{"compound": "ZrMoMn", "space_group": "Imma", "method": "r²SCAN", "average on-site plus induced spin moment μs per Mn [μ_B]": 1.69}
{"compound": "foordite (Nb2O6Sn)", "method": "GW (G₀W₀@r²SCAN)", "calculated Eg^dir [eV]": 3.20, "quasiparticle weight at the valence band maximum": 0.78, "CBM quasiparticle weight Z": 0.77, "calculated band gap with SOC [eV]": 3.07, "calculated minimum direct band gap with spin-orbit coupling [eV]": 3.19, "lab value": "optical gap = 2.3 eV (powder, diffuse reflectance)"}
{"compound": "LaSeTeTl", "space_group": "R3m", "method": "r²SCAN+rVV10", "effective mass of conduction electrons within the a–b plane [m0]": 0.96, "electron effective mass along [001] [m0]": 1.6}
{"compound": "LaNbO4 (110)/Ba2OTe (001) junction", "method": "r²SCAN+rVV10", "work of separation W_sep [J/m2]": 0.74, "minimum interfacial distance [Å]": 2.64, "interface dipole [eV]": -0.46}
{"compound": "Cmcm KCuO2(110) on Fd-3m Ge(110)", "method": "r²SCAN+rVV10", "work of separation W_sep [J/m2]": 1.09, "minimum interfacial distance [Å]": 1.86, "interface dipole [eV]": -1.83}
{"compound": "WMo2Se2Te4", "space_group": "P-6m2", "system": "-3% biaxial strain in the (0001) plane", "method": "rVV10", "calculated energy gap [eV]": 0.5}
{"compound": "AcCs2IO6", "space_group": "R-3m", "method": "r²SCAN", "number of electrons in occupied 5p states per Cs atom": 5.9, "DOS-weighted average of E − E_VBM over occupied Cs 5p states [eV]": -6.94, "number of electrons in occupied 6d states per Ac atom": 1.2, "DOS-weighted average of E − E_VBM over occupied Ac 6d states [eV]": -3.15, "number of electrons in occupied 5f states per Ac atom": 0.5, "DOS-weighted average of E − E_VBM over occupied Ac 5f states [eV]": -2.52}
{"compound": "Br2Co", "space_group": "P-3m1", "method": "r²SCAN+U+rVV10", "effective mass of conduction electrons within the a–b plane [m0]": 8.8}
{"compound": "Ba2Cl2NiO10Te4", "space_group": "P-1", "system": "neutral tellurium monovacancy (V(Te)) (3-fold site), 38-atom supercell", "method": "PBEsol+DMFT", "largest screened d-shell local moment in the paramagnetic phase [μ_B]": 1.045, "largest equal-time local magnetic moment of any d shell [μ_B]": 1.381}
{"compound": "SnF4 (001)/KrF2 (112) junction", "method": "r²SCAN+rVV10", "work of separation W_sep [J/m2]": 0.158, "minimum interfacial distance [Å]": 2.63, "interface dipole [eV]": 0.560}
{"compound": "Fe2Ni3Pd3", "space_group": "Pmmm", "system": "-1% (001) biaxial strain", "method": "vdW-DF", "net magnetization [μB per atom]": 1.1}
{"compound": "P63/mmc Ta3AlC2(0001) on P-4m2 InGaP2(112) [zincblende (110)]", "method": "r²SCAN+rVV10", "minimum interfacial distance [Å]": 2.46, "interface dipole [eV]": 0.68}
{"compound": "P2S6Zr", "space_group": "P42/m", "method": "r²SCAN", "average ħω_LO [meV]": 37}
{"compound": "MnPdAu2", "space_group": "I-4m2", "method": "r²SCAN", "mean net atomic charge of Mn from Bader analysis [e]": 1.05, "mean net atomic charge of Pd from Bader analysis [e]": -0.21, "mean net atomic charge of Au from Bader analysis [e]": -0.42}
{"compound": "AgCaLaZn", "space_group": "F-43m", "method": "r²SCAN", "g(EF) [per eV per atom]": 0.64}
{"compound": "Ce2K3PuTe6", "space_group": "C2/m", "method": "r²SCAN+rVV10", "E_hull [meV per atom]": 0.0, "atomisation energy per atom [eV/atom]": 4.11, "volumetric mass density [g/cm^3]": 5.22, "DFT+SOC formation energy [eV/atom]": -1.583}